Formula; Space group; Case; Method; Result; expt.
Mg1 Se1; P4₂/mnm; biaxial ε_∥ = +1.6%, (100) plane; DFT (PBEsol); "lowest q = 0 optical phonon frequency ν_opt (minus sign if imaginary) 30.67 1/cm; average high-frequency dielectric constant 4.615; zero-frequency electronic refractive index (directional average) 2.148"; "unstrained Mg1 Se1 (phase not stated): refractive index = 2.42 (at 589 nm); unstrained Mg1 Se1 (rock salt, Fm-3m): electronic permittivity = 5.9"
Ge1 La2 Sb1; Cmcm; -; r2SCAN+rVV10; volume per atom 31.1 Å^3/atom; -